orthorhombic TiNbCN (space group No. 25)
functional: PBEsol+DMFT
electronic heat capacity coefficient: 8.424 mJ/(mol K²)

trigonal NbPt3S8 (space group No. 164)
functional: PBEsol+DMFT
electronic heat capacity coefficient: 7.56 mJ/(mol K²)

triclinic RuN4 (space group No. 2)
functional: PBEsol+DMFT
electronic heat capacity coefficient: 3.240 mJ/(mol K²)

hexagonal Hf2CuCo3 (space group No. 194)
functional: PBEsol+DMFT
electronic heat capacity coefficient: 36.042 mJ/(mol K²)

Rh4Co (space group C2/m)
functional: PBEsol+DMFT
electronic heat capacity coefficient: 31.525 mJ/(mol K²)

rhombohedral RhNiSi4 (space group No. 166)
functional: PBEsol+DMFT
electronic heat capacity coefficient: 2.454 mJ/(mol K²)

orthorhombic Rh5Pt (space group No. 65)
functional: PBEsol+DMFT
electronic heat capacity coefficient: 24.270 mJ/(mol K²)

hexagonal Fe6SiSn2 (space group No. 189)
functional: PBEsol+DMFT
electronic heat capacity coefficient: 405.09 mJ/(mol K²)

3R-NbS2 (space group No. 160), uniaxially strained by +1% along [11-20]
functional: PBEsol+DMFT
electronic heat capacity coefficient: 7.587 mJ/(mol K²)
measured: unstrained NbS2 (phase not stated): Sommerfeld coefficient = 10.71 mJ/(mol K²)

Nb2W (space group I4/mmm), (001) surface, 9.7 Å film
functional: PBEsol+DMFT
electronic heat capacity coefficient: 12.828 mJ/(mol K²)

rhombohedral Co3AsO8 (space group No. 166), under an applied pressure of 5 GPa
functional: PBEsol+DMFT
electronic heat capacity coefficient: 111.67 mJ/(mol K²)

tetragonal YCu2O4 (space group No. 88)
functional: PBEsol+DMFT
electronic heat capacity coefficient: 18.781 mJ/(mol K²)

tetragonal HfPtPdCu (space group No. 119)
functional: PBEsol+DMFT
electronic heat capacity coefficient: 3.508 mJ/(mol K²)

rhombohedral Mg2Ni3As (space group No. 166)
functional: PBEsol+DMFT
electronic heat capacity coefficient: 10.170 mJ/(mol K²)

tetragonal Sc5RuPd4 (space group No. 123)
functional: PBEsol+DMFT
electronic heat capacity coefficient: 12.45 mJ/(mol K²)

monoclinic WNb2O6 (space group No. 5), at the lattice parameters of WTi2O6
functional: PBEsol+DMFT
electronic heat capacity coefficient: 20.295 mJ/(mol K²)